Computed values

formula	space group	functional	unit-cell volume [Å³]	number of atoms in the cell
Mg₂SiO₄	P3̄m1, No. 164	PET-MAD-S 1.6 (machine-learned potential)	145.9	14
ordered GeS₀.₅Te₀.₅	P4/mmm, No. 123	PBE+U	96.03	4